Computed values

With DFT-r2SCAN, we obtain for TaNiIr in P63/mmc a L* value of 73, a color coordinate a* of 3, a CIE 1976 b* coordinate of -9 and a CIELAB chroma of 9.
With DFT-r2SCAN, we obtain for LiRu2Ga3 in Cmmm a L* value of 75, a color coordinate a* of -2, a CIE 1976 b* coordinate of 8 and a CIELAB chroma of 9.